HISS gives AlIn3P2Sb2 (Cm) (remark: doubtful: it includes the strain energy of another functional's geometry) an energy of mixing from Al2PSb and In2PSb in the Cm structure of 5.881 meV/atom.